Calculated properties

CrB-type CaSi
functional: DFT-PBE
M_tot per f.u.: 0.00 μB

sodium indium telluride NaInTe2 (No. 72)
functional: hybrid DFT (HSE06)
M_tot per f.u.: 0.00 μB

rubidium silver niobium sulfide RbAg2NbS4 (No. 40)
functional: r2SCAN+rVV10
M_tot per f.u.: 0.00 μB

nickel iron germanide Ni2FeGe (No. 225)
functional: DFT (r2SCAN)
M_tot per f.u.: 0.00 μB

Nd-Pt-In compound Nd3Pt2In3 (No. 189)
functional: GAM
remark: another spin order may be lower
M_tot per f.u.: 11.56 μB

Gd-Ag compound GdAg2 (No. 139)
functional: v2-sregTM
remark: other calculations of this phase find no net moment
M_tot per f.u.: 7.22 μB

manganese zirconium sulfide Mn2ZrS4 (No. 91)
functional: r2SCAN+rVV10
M_tot per f.u.: 0.00 μB

VWPt6 (P-6m2)
functional: DFT (r2SCAN)
M_tot per f.u.: 0.00 μB

aluminum phosphide AlP (No. 223)
functional: DFT (r2SCAN)
M_tot per f.u.: 0.00 μB

potassium barium bismuth chloride KBaBiCl6 (No. 163)
functional: DFT (r2SCAN)
M_tot per f.u.: 0.00 μB

Na2F (R-3m)
functional: r2SCAN+rVV10
M_tot per f.u.: 0.00 μB

TiNbN2 (R-3m)
functional: DFT (r2SCAN)
M_tot per f.u.: 0.00 μB